{"formula": "NaLiCdO2", "sg": "No. 156", "xc": "MACE-MPA-0 (machine-learned potential)", "unit cell volume [Å³]": 64.74, "number of atoms in the cell": 5}
{"formula": "Sc2OSe2", "sg": "No. 139", "xc": "r2SCAN", "unit cell volume [Å³]": 225.2, "number of atoms in the cell": 10}
{"formula": "TiP-type HfP", "sg": "P63/mmc", "xc": "r2SCAN+D3(BJ)", "unit cell volume (Z = 4) [Å³]": 141.7}
{"formula": "SrSnS2", "sg": "No. 166", "xc": "PBEsol", "unit cell volume (hexagonal axes) [Å³]": 306.5, "number of formula units Z": 3, "volume per atom [Å³]": 25.54}
{"formula": "Ta", "sg": "Im-3m", "xc": "PET-MAD-S 1.6 (machine-learned potential)", "unit cell volume (2 atoms) [Å³]": 36.25}
{"formula": "ordered PbS0.5Se0.5", "sg": "No. 123", "xc": "PBE", "unit cell volume [Å³]": 114.2, "number of atoms in the cell": 4, "volume per atom [Å³]": 28.55}
{"formula": "Y2Te2S", "sg": "No. 70", "xc": "r2SCAN+rVV10", "unit cell volume [Å³]": 2487, "number of atoms in the cell": 80, "volume per atom [Å³]": 31.09}
{"formula": "FrSc(CO3)2", "sg": "No. 15", "xc": "r2SCAN", "unit cell volume (Z = 4) [Å³]": 594.8}